First-principles data

HSE06 run on Pb3Nb2TiO9 [P-3m1] finished: cell volume V (15 atoms) = 192.8 Å³, volume per atom = 12.85 Å³
r²SCAN run on MnFe2Au [P4mm, tetragonal] finished: unit cell volume (Z = 1) = 56.40 Å³
r²SCAN run on LiCu2VS4 [P-42m, tetragonal] finished: unit cell volume = 170.7 Å³, number of atoms in the cell = 8, volume per atom = 21.34 Å³
LDA run on Hf3TiO8 [Immm, orthorhombic] finished: unit cell volume (24 atoms) = 278.3 Å³
r²SCAN run on InGaTe [P3m1] finished: cell volume V (3 atoms) = 82.43 Å³, volume per atom = 27.48 Å³
LDA run on Ta2Te [P4/nmm, tetragonal] finished: cell volume V = 123.6 Å³, number of formula units Z = 2
OFR2 run on Hf2TiN3 [I4/mmm, tetragonal] finished: unit-cell volume (Z = 2) = 131.3 Å³
r²SCAN run on HfZr2P2 [P4/mbm, tetragonal] finished: cell volume (Z = 2) = 176.6 Å³
Stillinger-Weber (force field) run on Zn2STe [P3m1, trigonal] finished: cell volume V = 97.13 Å³, number of formula units Z = 1
EAM (force field) run on body-centered cubic Ag finished: volume of the conventional unit cell = 35.34 Å³, number of atoms in the cell = 2
PBEsol run on Li2AgSb [F-43m, cubic] finished: cell volume V = 280.4 Å³, number of formula units Z = 4
PET-OMat-S (machine-learned potential) run on HfZr5B3N2 [Cm, monoclinic] finished: cell volume (Z = 2) = 324.0 Å³, volume per atom = 14.73 Å³
PBEsol run on LaZnSi [P-6m2, hexagonal] finished: unit cell volume = 65.31 Å³, number of atoms in the cell = 3
rVV10 run on Sc2SeTe2 [R-3m, rhombohedral] finished: unit cell volume (hexagonal axes, Z = 3) = 420.7 Å³
HSE06 run on RhSn [P63/mmc, hexagonal] finished: volume of the conventional unit cell = 75.23 Å³, number of atoms in the cell = 4, volume per atom = 18.81 Å³
PBE run on Cu3Al2 [C2/m, monoclinic] finished: unit cell volume = 130.7 Å³, number of formula units Z = 2, volume per atom = 13.07 Å³
PBE run on AgNO3 [R3m] finished: volume of the unit cell (hexagonal axes) = 200.4 Å³, number of atoms in the cell = 15
r²SCAN+rVV10 run on TlHgBr5 [C2/c] finished: volume of the unit cell = 965.4 Å³, number of formula units Z = 4
PET-OMat-S+D3(BJ) (machine-learned potential) run on Sc3Y2Al3N8 [Cm, monoclinic] finished: conventional cell volume (32 atoms) = 359.2 Å³
PBEsol run on AgZnIn2 [Amm2, orthorhombic] finished: unit cell volume (Z = 2) = 162.1 Å³
MACE-MPA-0 (machine-learned potential) run on NaBiS2 [Fddd, orthorhombic] finished: unit cell volume (Z = 8) = 768.5 Å³
r²SCAN run on L12 CrPd3 (remark: not the ground state) finished: unit cell volume (4 atoms) = 58.94 Å³
r²SCAN run on CrPdPt3 [C2/m, monoclinic] finished: unit cell volume (20 atoms) = 296.8 Å³
PET-OMat-S (machine-learned potential) run on Pd10SeS7 [P1, triclinic] finished: volume of the unit cell = 311.5 Å³, number of formula units Z = 1